First-principles data

Task: estimate the DFT-r2SCAN result for Cu2O7Sr4 [#14].
Answer: αe 2.69, electron polaron binding energy 123 meV, electron polaron effective mass 5.8 m₀, Fröhlich coupling constant α for holes 1.84, hole polaron binding energy 86 meV and hole effective mass including the polaron correction 2.0 m₀